## AgAu<sub>3</sub>Sc<sub>4</sub>O<sub>8</sub> in R-3m
r2SCAN results
density: 7.58 g/cm³
energy above competing phases: 10 meV/atom
cohesive energy: 5.69 eV/atom

## Cu2HgSiSe2S2 in Fmm2
r2SCAN results
density: 5.756 g/cm³
mean distance to the nearest neighbour: 2.282 Å
lattice constant a: 7.919 Å
lattice constant b: 7.961 Å
lattice constant c: 10.58 Å
mean distance from S to its 4 nearest neighbours: 2.346 Å

## Ta<sub>6</sub>GeBi in F4<sub>1</sub>32
r2SCAN results
density: 15.66 g/cm³
energy above competing phases: 150 meV/atom
cohesive energy: 6.75 eV/atom
states at Fermi level: 0.66 per eV per atom

## K<sub>3</sub>NaRe<sub>2</sub>O<sub>9</sub> in P6<sub>3</sub>/mmc
r2SCAN results
density: 4.89 g/cm³

## H<sub>2</sub>Si<sub>2</sub>C<sub>2</sub>O in P-3m1
r2SCAN results
density: 2.34 g/cm³
energy above competing phases: 53 meV/atom
cohesive energy: 5.40 eV/atom

## melt-quenched amorphous Ti<sub>20.8</sub>Zr<sub>9.7</sub>Mg<sub>4.2</sub>O<sub>65.3</sub>
r2SCAN+rVV10 results
remark: a learned potential made the glass
density: 4.377 g/cm³
Young's modulus: 130.893 GPa
mean coordination of the cations: 5.976
mean bond length: 2.018 Å
formation energy: -3.384 eV/atom

## RbNaBa<sub>5</sub>Sc<sub>4</sub>Sn<sub>4</sub> in I4mm
r2SCAN+rVV10 results
density: 4.09 g/cm³
energy above competing phases: 56 meV/atom
cohesive energy: 3.47 eV/atom
states at Fermi level: 0.51 per eV per atom

## PdV<sub>2</sub>F<sub>12</sub> in P-1
r2SCAN+U+rVV10 results
density: 3.89 g/cm³
energy above competing phases: -14 meV/atom

## VWN<sub>3</sub> in Pca2<sub>1</sub>
r2SCAN+rVV10 results
density: 9.58 g/cm³
energy above competing phases: 75 meV/atom
cohesive energy: 6.36 eV/atom

## LaNi in Cmcm
r2SCAN results
density: 7.22 g/cm³
energy above competing phases: -15 meV/atom
cohesive energy: 4.54 eV/atom
states at Fermi level: 0.78 per eV per atom

## amorphous iron-aluminum-boron (64 at.% Fe, 17 at.% Al and 19 at.% B)
r2SCAN results
remark: a learned potential made the glass
density: 6.402 g/cm³
mean coordination: 12.05
mean bond length: 2.487 Å
formation energy: -0.043 eV/atom

## ZnBe<sub>15</sub>O<sub>16</sub> in P3m1
r2SCAN results
density: 3.33 g/cm³
energy above competing phases: 39 meV/atom
cohesive energy: 6.10 eV/atom

## FeO<sub>3</sub> in C2/m
r2SCAN+U results
density: 4.06 g/cm³
energy above competing phases: 440 meV/atom

## In<sub>2</sub>AlN<sub>3</sub> in Cmc2<sub>1</sub>
r2SCAN results
density: 6.08 g/cm³
energy above competing phases: 12 meV/atom
cohesive energy: 4.39 eV/atom

## amorphous Sb40Se38S22
r2SCAN+rVV10 results
remark: a learned potential made the glass
density: 4.76 g/cm³

## RhCu<sub>4</sub>Al<sub>3</sub> in P3m1
r2SCAN results
density: 6.878 g/cm³
mean distance to the nearest neighbour: 2.525 Å
lattice constant a: 2.733 Å
lattice constant c: 16.35 Å
mean distance from the Rh site to its 12 nearest neighbours: 2.651 Å